compound; symmetry; theory; net magnetic moment μ [Bohr magnetons per atom]
RbMn(CN)3; P21/c; DFT-r2SCAN; 0.25